With r²SCAN+rVV10, we obtain for Fm-3m Al(110) with a Fm-3m CaF2(110) overlayer (remark: an idealized interface; this method failed its lab check) an inverse interface capacitance with frozen ions of 1.0 m²/F and an added equivalent oxide thickness with frozen ions of 0.4 Å.